Calculations on ZnAl2 (P-3m1, #164) with r2SCAN yield an Al quadrupolar coupling constant C_Q (absolute value) of 1.04 MHz and a highest nuclear quadrupole resonance frequency of aluminum of 0.311 MHz.
Calculations on NaPoSeS (P2/c, #13) (2/2 superlattice) with r2SCAN yield a mean Se–neighbor distance (6 nearest neighbors) of 2.974 Å and a mean S–neighbor distance (6 nearest neighbors) of 2.909 Å.
Calculations on Nb5Ru (P4/mmm, #123) (+2% biaxial strain in (001), no Poisson relaxation) with MACE-MPA-0 (machine-learned potential) yield a strain energy per atom of 19.80 meV atom⁻¹ and an average in-plane stress (σ_xx + σ_yy)/2 (tensile > 0) of 8.627 GPa.
With r2SCAN+rVV10 shifted to the HSE06 gap, we obtain for C10H8BrN3O2 (P-1, #2) a long-wavelength index of refraction of 1.85, an electronic part of the relative permittivity (ε_el) of 3.43, an index of refraction n for 589 nm light of 1.92, a static electronic birefringence of 0.328, an optical anisotropy Δn (589 nm) of 0.415 and a ν_d of 14.
With r2SCAN+U shifted to the HSE06 gap, we obtain for Sr2NbVO6 (I4/m, #87) a theoretical absorption threshold measured from the band-gap energy of 1.76 eV, an energy at which direct absorption first reaches 10 per micrometre of 3.58 eV, a direct optical absorption coefficient α at λ = 589 nm of 0.024 per μm and a η_max of an ideal 0.5 μm thick solar cell (direct transitions only) of 1.6 %.
Calculations on AsPO5 (P212121, #19) with HSE06 yield a theoretical band-gap energy of 4.67 eV.
With r2SCAN + SOC, we obtain for LiCuIn2Te4 (I-4, #82) a split-off energy Δ_so of 0.55 eV, a SOC-induced valence-band spin splitting of 0.00 meV, a spin splitting of the conduction band of 0.00 meV and a spin-splitting coefficient α_CB of 0.11 eV Å.
With r2SCAN+rVV10, we obtain for CH6N2 (P21/c, #14) a lattice vibrational free energy at 50 K of 253 meV atom⁻¹, a lattice vibrational free energy at 100 K of 251 meV atom⁻¹, a lattice vibrational free energy at 200 K of 246 meV atom⁻¹, a lattice vibrational free energy at 298 K of 237 meV atom⁻¹, a lattice vibrational free energy at 600 K of 193 meV atom⁻¹ and a lattice vibrational free energy at 1000 K of 103 meV atom⁻¹.
With r2SCAN+U, we obtain for ZnFe2(SeO3)4 (Pc, #7) a theoretical band-gap energy of 2.51 eV.
Calculations on TaCrSi (P-62m, #189) with r2SCAN yield a L* of 80, a CIELAB a* of 1, a b* value of -3 and a chroma C* of 3.
With PBEsol, we obtain for Cr2TiZr2N5 (R3m, #160) (remark: not the ground state) a unit-cell parameter a of 3.096 Å and a lattice parameter c of 35.74 Å.
With HSE03, we obtain for YZr2Cu9 (R-3m, #166) (remark: doubtful: the average over energy may be far from the value at the Fermi level itself, and can even change the other way) an electronic DOS in a window of about ±0.4 eV centered on the Fermi energy of 0.560 states/eV per atom.
With r2SCAN, we obtain for SrAuSn3 (I4mm, #107) (remark: metallic, and in good metals electrons carry most of the heat) a Wiedemann–Franz estimate of κ_e at T = 300 K of 22 W m-1 K-1, a B/G of 5.42, a compressional wave velocity of 3.06 km/s, a transverse elastic wave velocity v_t of 1.18 km/s, an average speed of sound of 1.33 km/s, a θ_D of 131 K and an amorphous limit of the lattice thermal conductivity of 0.33 W m-1 K-1.
With r2SCAN+SOC, we obtain for HfZrMoIr (F-43m, #216) an electronic DOS in a window of about ±0.4 eV centered on the Fermi energy of 0.783 states/eV per atom.
With r2SCAN, we obtain for K2SI3Br3 (Fmm2, #42) ((001) biaxial strain, ε = +1.6%) a strain energy per atom of 0.863 meV atom⁻¹ and an average in-plane stress (σ_xx + σ_yy)/2 (tensile > 0) of 0.251 GPa.
With r2SCAN, we obtain for MgZr2Ag (P4mm, #99) a bulk elastic modulus of 78 GPa.